Computed values

Nb3WMo6 (P21/m), (100) surface, 15.0 Å film; r2SCAN+SOC; density of states within about 0.2 eV of the Fermi energy 0.657 states/eV per atom
orthorhombic scandium indium sulfide ScInS3 (Cmc21); a fit to the RPA's screening (on r2SCAN's bands); inverse screening radius 1.25 Å⁻¹
orthorhombic cadmium palladium oxide Cd2PdO4 (Pbam); r2SCAN meta-GGA; energy above the convex hull 0.0 meV/atom; cohesive energy (E_coh) 3.50 eV atom⁻¹; density ρ 7.77 g cm⁻³
monoclinic yttrium indium oxide YIn5O9 (Cm); GGA-PBEsol; volume 12.5 Å³/atom
tetragonal MnGeN2 (I-42d), temperature: 300; Boltzmann equation in r2SCAN (remark: without scattering by spins); BTE-calculated mean phonon thermal conductivity κ_ph at 300 K using the r²SCAN functional 54.39 W m-1 K-1; κ_lat along the lowest-conductivity axis (T = 300 K, r²SCAN) 49.2 W m-1 K-1; ratio of maximum to minimum directional lattice thermal conductivity at 300 K from the Boltzmann transport equation with the r2SCAN functional 1.32
La2CF2 (P-3m1); PET-MAD-S 1.6 (machine-learned potential) (remark: without LO-TO splitting); highest phonon wavenumber at q = 0 (without LO–TO splitting) 440 cm⁻¹
orthorhombic La3Hf2O4N3 (Imm2); r2SCAN meta-GGA; density ρ 8.04 g cm⁻³
tetragonal Rh-Ir compound Rh5Ir3 (P4/mmm); r2SCAN meta-GGA; shear modulus 188 GPa; modulus of elasticity 471 GPa
rhombohedral Sb3Se4 (R-3m), (0001) facet, outermost layer Se, subsurface Sb; r2SCAN+rVV10; outward shift δz of outer Se atoms with respect to mid-slab 0.01 angstrom
monoclinic AgICl2 (C2/m); r2SCAN+rVV10; effective electron mass at 20° to the ab-plane normal 0.25 m0; conduction-band effective mass along b 0.96 m0; electron m* at 20° relative to the a axis 3.2 m0
tetragonal strontium platinum antimonide SrPtSb (I41md); r2SCAN+rVV10; color coordinate L* 71; CIELAB red-green coordinate a* 0.00; b* 6; C*_ab 6
monoclinic YOF (P21/c); r2SCAN meta-GGA; RMS atomic displacement (F, a axis, 298 K) 0.097 angstrom; rms displacement u_rms of F along [010] at T = 298 K 0.123 angstrom; √⟨u_c²⟩ of F at 298 K 0.121 angstrom
trigonal calcium lead iodide Ca2PbI6 (P-31m), two-dimensional structure, number of layers: 3; DFT-LDA; cleavage energy E_cl 0.18 J/m^2
Ba4RhCu2Zn (P-6m2); r2SCAN+rVV10; average Bader volume of Ba 46.5 Å3; average Bader volume of Rh 28.6 Å3; average Bader volume of Cu 22.4 Å3; average Bader volume of Zn 25.4 Å3
orthorhombic lanthanum palladium germanide LaPdGe2 (Immm); r2SCAN meta-GGA; volume-specific absorption cross-section σ_abs/V of a small sphere in H₂O (400–700 nm) 15 μm²/μm³; volume-specific absorption cross-section σ_abs/V of a small sphere in H₂O (700–1350 nm) 5.9 μm²/μm³
monoclinic calcium sulfide Ca6S5 (C2/m); r2SCAN+rVV10; √⟨u²⟩ per Cartesian component for Ca at 0 K 0.051 angstrom; √⟨u²⟩ per Cartesian component for S at 0 K 0.052 angstrom
orthorhombic La-Rh-Ga compound La3Rh3Ga2 (Cmcm); r2SCAN meta-GGA; ε_2^inter(3 eV) 15; ε_2^inter(5 eV) 7.2
orthorhombic Hf4BC2 (Cmcm); r2SCAN meta-GGA; number of electrons in occupied 5d states per Hf atom 2.9; band center ε_5d − E_F of occupied Hf states -2.83 eV; number of electrons in occupied 2p states per B atom 2.7; band center ε_2p − E_F of occupied B states -2.18 eV; number of electrons in occupied 2p states per C atom 3.3; band center ε_2p − E_F of occupied C states -3.31 eV
monoclinic potassium tantalum oxide KTaO3 (C2/c), (110) facet, slab thickness = 7.8 Å; vdW-DF; E_vac − E_VBM 4.93 eV
trigonal copper nickel indium antimonide CuNi2InSb (P3m1); GGA-PBEsol; lowest zone-center optical phonon frequency (negative if imaginary) 94.24 cm⁻¹; basal-plane ρ_e-ph at 300 K 8.236 uOhm cm; c-axis ρ_e-ph at 300 K 22.69 uOhm cm; electron-phonon coupling constant λ 0.212; average distance an electron travels between collisions at 300 K 12.84 nm
monoclinic ZnSeF (C2); r2SCAN + SOC; valence-band spin splitting 81 meV; coefficient α of the SOC-induced valence-band spin splitting 0.24 eV Å; spin splitting of the conduction band 19 meV
B2 ScCd; r2SCAN meta-GGA; color coordinate L* 75; CIELAB red-green coordinate a* -1; b* 5; C*_ab 5
monoclinic C7H5KOS (C2/c); HSE06 hybrid DFT; calculated energy gap 3.49 eV
orthorhombic Te3SeO8 (Ama2); HSE06+D3(BJ); calculated energy gap 4.55 eV
C7H5Br2NO2 (P-1), at 4.5 GPa; rev-vdW-DF2; calculated energy gap 2.58 eV
tetragonal lanthanum scandium palladium antimonide La2ScPd4Sb3 (P-4m2); r2SCAN meta-GGA; La-5d N(E_F) per eV per La atom 0.63; La-4f N(E_F) per eV per La atom 0.099; Sc-3d N(E_F) per eV per Sc atom 0.74; Pd-4d N(E_F) per eV per Pd atom 0.17; Sb-5s N(E_F) per eV per Sb atom 0.016; Sb-5p N(E_F) per eV per Sb atom 0.26
Ti2In2N (R-3m); OFR2; volume 16.2 Å³/atom
Nb5CuSn3 (P63/mcm); r2SCAN meta-GGA; EFG tensor eigenvalue V_zz for Cu -2.21 ×10²¹ V/m²; η_Q(Cu) 0.00; Cu quadrupolar coupling magnitude 11.8 MHz; highest NQR transition frequency for Cu 5.89 MHz; EFG tensor eigenvalue V_zz for Sn 8.36 ×10²¹ V/m²; η_Q(Sn) 0.69
tetragonal tungsten boride W3B2 (P4/mbm), carbon dopant on a boron site, sublattice concentration 1/12; r2SCAN meta-GGA; density of states within about 0.4 eV of the Fermi energy 0.412 states/eV per atom
TaVMoRu (P4mm); r2SCAN meta-GGA; Drude plasma energy ħΩ_p 4.06 eV; r.m.s. Fermi speed 5.21 ×10⁵ m/s; interconnect figure of merit ρλ 16.9 ×10⁻¹⁶ Ω m²; minimum plasma energy ħω_p 3.90 eV; maximum plasma frequency 4.14 eV; ρλ product along the best axis 16.9 ×10⁻¹⁶ Ω m²
monoclinic Au-Ag-Cu-Sn compound AuAg4CuSn4 (Pm); GGA-PBEsol; formation energy per atom 0.03 eV atom⁻¹
orthorhombic La-Cu-In compound La2CuIn3 (Pmm2); r2SCAN meta-GGA; volume 26.8 Å³/atom